Computed values

We ran r2SCAN on Mn2CoAu (P4/nmm, tetragonal) and found that its net magnetic moment is 0.00 μB/formula unit.